compound & space group & functional & remark & result \\
\hline
Y$_6$PtAs$_2$Te$_3$ & No. 12 & r2SCAN+rVV10 & - & plasma frequency 2.41 eV; rms Fermi velocity 3.72 ×10⁵ m/s; resistivity times mean free path 33.8 ×10⁻¹⁶ Ω m²; lowest plasma frequency 1.87 eV; highest plasma frequency 2.65 eV; resistivity times mean free path along best axis 29.3 ×10⁻¹⁶ Ω m² \\
BaNiC$_2$O$_6$ & No. 166 & MACE-MPA-0 (machine-learned potential) & not the ground state & lowest optical phonon at the zone centre (negative if imaginary) -94.44 cm⁻¹ \\
Sc$_8$Co$_2$Ag intermetallic & No. 44 & r2SCAN & - & mean Bader charge (Sc) 1.21 e; mean Bader charge (Co) -3.34 e; mean Bader charge (Ag) -2.98 e \\
Cs2KErF6 & I4/m & r2SCAN & - & hole mass (in the ab plane) 21 m_e; hole mass (along c) 28 m_e \\
iron indium tin oxide FeIn$_2$SnO$_6$ & No. 1 & r2SCAN+U & - & energy of formation -1.8 eV/atom \\
lanthanum bismuth antimonide La$_4$BiSb$_3$ & No. 139 & r2SCAN+rVV10 & - & volume 35 Å³/atom \\
cesium rubidium cadmium fluoride Cs$_2$RbCd$_2$F$_7$ & No. 139 & r2SCAN & - & energy above hull 1 meV/atom; cohesive energy 3.62 eV/atom; density 5.06 g/cm³ \\
zirconium molybdenum boride Zr$_2$MoB$_6$ & No. 191 & r2SCAN & - & site moments (Mo) 0.44 μB \\